At the r2SCAN level, a 2D sheet of NbSe<sub>5</sub> (niobium selenide) (space group Cmcm) (1 ML) (remark: doubtful: it includes the strain energy of another functional's geometry) shows a formation energy from the elements of -0.5 eV per atom.

At the r2SCAN level, Ca6HfO8 (space group Fm-3m) shows a highest polar longitudinal optical phonon frequency of 588 1/cm.

At the PBEsol level, PbS2 (space group Pnnm) shows a frequency of the lowest Γ-point optical mode (negative values denote imaginary frequencies) of -48.46 1/cm.

At the r2SCAN level, Sc<sub>2</sub>CoNi<sub>3</sub>Si<sub>4</sub> (scandium cobalt nickel silicide) (space group P-4m2) shows a magnetic moment of 0.0 Bohr magnetons per atom.

According to r²SCAN+U shifted to the HSE06 gap, LaCr(PO<sub>4</sub>)<sub>2</sub> (space group P-3) has an ordinary-ray index of refraction at a wavelength of 589 nm of 1.81 and a refractive index along the c axis at 589 nm of 1.84.

According to r2SCAN, intermetallic Sc<sub>4</sub>Ru<sub>3</sub>Pd (space group P4/mmm) has a d<sub>NN</sub>(Sc–Ru) of 2.76 angstrom and a d<sub>NN</sub>(Sc–Pd) of 2.81 angstrom.

At the r2SCAN level, the (001) surface plane of Sc<sub>3</sub>CuS (scandium copper sulfide) (space group Cmcm) (outermost layer a half-occupied layer of ScCu, subsurface Sc) shows a specific surface energy of 1.5 J/m^2.

According to r²SCAN+rVV10 with HSE06 band edges, SrTiO<sub>3</sub>(100) with a hexagonal NbN(10-10) overlayer (remark: this method failed a lab check: a barrier's change between two metals on one substrate) has an E<sub>c</sub> − E<sub>F</sub> at the interface of 0.546 eV and an E<sub>F</sub> − E<sub>v</sub> at the interface of 2.79 eV.

According to r²SCAN+SOC, mobile holes (h⁺) in Zn<sub>2</sub>MoO<sub>4</sub>(SeO<sub>3</sub>) (space group P2<sub>1</sub>) (remark: The holes are so heavy that they may hop rather than move in bands, which the calculation assumes) has a peak relaxation-time-normalized power factor at 300 K of 9.5 ×10¹⁰ W/(m K² s), a peak relaxation-time-normalized power factor at 600 K of 11 ×10¹⁰ W/(m K² s) and a peak relaxation-time-normalized power factor at 900 K of 10 ×10¹⁰ W/(m K² s).

According to r2SCAN, Pt3Bi4 (space group C2/m) has a CIE L* of 85, a color coordinate a* of 0.00, a CIELAB yellow-blue coordinate b* of 7 and a CIELAB chroma of 7.

At the HSE06+D3(BJ) level, C<sub>4</sub>H<sub>8</sub>N<sub>10</sub>O<sub>8</sub> (space group P-1) (external pressure of 2 GPa) (remark: doubtful: the cell isn't fully relaxed) shows an electron effective mass of 3.85 m0.

At the r²SCAN+SOC level, YAg<sub>2</sub>SbS<sub>4</sub> (space group P2/m) (remark: The undoped crystal's own electrons and holes change the coefficient by 10 μV/K or more up to 10¹⁸ per cm³ at 600 K and up to 10¹⁹ at 900 K, and the second set's often at heavier doping and lower temperature too. Those values hang on the gap, and on giving electrons and holes the same relaxation time. r2SCAN usually makes a gap too narrow. HSE06 gives these bands a gap of 0.79 eV) shows an intrinsic S(300 K) along the σ<sub>max</sub> axis of 506 uV/K, an intrinsic S(600 K) along the σ<sub>max</sub> axis of 267 uV/K, an intrinsic S(900 K) along the σ<sub>max</sub> axis of 161 uV/K, an intrinsic S at T = 300 K along the principal axis with the second-largest σ of -689 uV/K, an intrinsic S at T = 600 K along the principal axis with the second-largest σ of -302 uV/K and an intrinsic S at T = 900 K along the principal axis with the second-largest σ of -174 uV/K.

According to r2SCAN, Cs<sub>2</sub>ZnPdF<sub>6</sub> (cesium zinc palladium fluoride) (space group Fm-3m) has a V/N of 16 A^3/atom.

At the r²SCAN shifted to the HSE06 gap level, LaBiSnO<sub>6</sub> (lanthanum bismuth tin oxide) (space group P-31c) shows a long-wavelength refractive index of 1.99, a clamped-ion dielectric permittivity ε(∞) of 3.95, a refractive index at a wavelength of 589 nm of 2.04, a Δn (long-wavelength limit) of 0.053, a 589 nm birefringence of 0.056 and a V-number of 24.

At the AFQMC on cohesion (against r²SCAN) level, TiGeO4 (space group P2/c) shows an AFQMC correction to E<sub>coh</sub> of -0.06 eV per atom.

According to r2SCAN, intermetallic CaPd<sub>9</sub>Bi<sub>2</sub> (space group P4/mmm) has a 400–700 nm absorption cross section per volume of a sphere in water in the small-particle limit of 14 μm²/μm³ and a 700–1350 nm absorption cross section per volume of a sphere in water in the small-particle limit of 3.7 μm²/μm³.